First-principles data

PBE+D3(BJ) gives a 2D form of HgSiCSe [R3m, #160] (2 layers) a cleaving energy of 0.44 J m⁻².
LDA gives ordered BeTe0.5Se0.5 [P-4m2, #115] an isotropic shear modulus μ (Hill approximation) of 49.04 GPa, a Young's modulus (Voigt–Reuss–Hill average) of 120.2 GPa, a Γ-point frequency of the computational cell's topmost phonon branch of 604.7 cm⁻¹, a Voigt-Reuss-Hill Poisson ratio ν_VRH of 0.226, a speed of sound (longitudinal, polycrystalline) of 5.293 km/s and a vt (polycrystal) of 3.151 km/s.
PBEsol predicts that intermetallic K3Ba [Fm-3m, #225] has a DOS within ~0.4 eV of EF of 1.193 states/eV per atom, a polarization-averaged intraband plasma energy of 3.158 eV, a directionally averaged resistivity–mean free path product of 22.74 10⁻¹⁶ Ω m² and a ΔH_mix from the Im-3m end members K and Ba of 132.8 meV atom⁻¹.
HSE06 gives RbAuBr3Cl [P-1, #2] a theoretical minimum direct energy gap of 2.56 eV.
r2SCAN predicts that K2Ta3Se9 [Cm] (no spin) has a mass per unit volume of 5.49 g cm⁻³, a cohesive energy of the solid of 4.35 eV/atom and a DOS at EF of 0.227 per eV per atom.
r2SCAN gives Pd3AuTl2Se [P4/nmm] an electrical resistivity at 300 K of 73.7 μΩ·cm.
r2SCAN gives Gd15YO20Se4 [Pm] a maximum local moment m_max of 6.85 Bohr magnetons, a saturation magnetic polarisation Js of 0.00 T and an energy gain of the FM state over the most stable alternative spin configuration of -5 meV per magnetic atom.
PBE predicts that Ti3Nb4Co6 [R-3m] has a formation enthalpy of -0.30 eV/atom.
PET-OMat-S+D3(BJ) (machine-learned potential) gives a 2D form of aluminium trichloride [C2/m, #12] (5 layers) a cleaving energy of 0.20 J m⁻².
PBE predicts that double perovskite Ba2ScNbO6 [Fm-3m] (remark: without LO-TO splitting) has a top zone-centre optical mode of 762 cm⁻¹.
PBEsol gives ordered WGe0.5Si1.5 [Amm2, #38] (+3% biaxial strain in the (100) plane, other dimensions held) a DOS within ~0.2 eV of EF of 0.163 states/eV per atom, an E_strained − E_unstrained of 39.80 meV atom⁻¹ and a direction-averaged in-plane stress σip (positive for tension) of 14.72 GPa.
r²SCAN+rVV10 gives cubic antiperovskite La3AlN a mass per unit volume of 5.79 g cm⁻³, a formation energy with respect to competing phases of -73 meV atom⁻¹, a cohesive energy of the solid of 5.15 eV/atom and a DOS at EF of 0.46 per eV per atom.
r²SCAN+rVV10 predicts that intermetallic SrRh2Bi2 [I4/mmm, #139] (remark: the magnetic order is undecided) has a maximum local moment m_max of 0.40 Bohr magnetons, a saturation magnetic polarisation Js of 0.09 T, a magnitude of the spin polarization at the Fermi level of 4 % and an energy gain of the FM state over the most stable alternative spin configuration of 0.0 meV per magnetic atom.
WC predicts that HfNi2 [Fd-3m] (on the lattice of HfW2) has a magnetization M of 0.00 μB per atom.
r2SCAN predicts that elpasolite cesium lanthanum lithium bromide has a V/N of 36.3 Å³/atom.
revPBE gives TiSiC2 [P-4m2] an electron band mass of 0.51 m_0.
SCAN gives ordered Hf0.25Ti0.75O2 [Pm, #6] (+2% biaxial strain in the (001) plane, other dimensions held) a theoretical energy gap of 3.13 eV.
PBEsol predicts that TiNi2Sn [Fm-3m] has a DOS within ~0.2 eV of EF of 0.651 states/eV per atom, a ⟨vF⟩ of 3.051 10⁵ m/s, an isotropic shear modulus μ (Hill approximation) of 41.72 GPa, a Young's modulus (Voigt–Reuss–Hill average) of 115.9 GPa, a second-order elastic constant C11 of 194.8 GPa and a second-order elastic constant C12 of 164.0 GPa.
r2SCAN predicts that body-centered cubic elemental barium (-1.2% uniaxial strain along [111]) has a ρ0λ within the basal plane of 25.62 10⁻¹⁶ Ω m², a ρλ figure of merit for c-axis transport of 26.02 10⁻¹⁶ Ω m², an E_strained − E_unstrained of 0.623 meV atom⁻¹ and an applied uniaxial stress (σ > 0 for tension) of -0.248 GPa.
r²SCAN+D4 predicts that monogermane [Immm, #71] has a mass per unit volume of 2.51 g cm⁻³.
r²SCAN+D4 predicts that B3N3Cl6 [R3] has a magnetization M of 0.00 μB per atom.
r2SCAN predicts that the cesium rubidium mercury chloride CsRbHgCl4 [Ama2, #40] has a magnetization M of 0.00 μB per atom.
r2SCAN predicts that the sodium tantalum tungsten oxide NaTaWO6 [Imma, #74] has a mass per unit volume of 5.81 g cm⁻³, a formation energy with respect to competing phases of 42 meV atom⁻¹ and a cohesive energy of the solid of 6.39 eV/atom.
PBE gives ordered Sn0.125Ge0.125Si0.75 [R3m, #160] (at 2 GPa) a lattice parameter a of 7.921 Å, a cell length c of 9.673 Å, a mass per unit volume of 3.410 g cm⁻³, a nearest-neighbor distance averaged over all atoms of 2.401 Å, a minimum distance from Ge to its nearest neighbors of 2.415 Å and a first-shell Ge bond distance (max.) of 2.567 Å.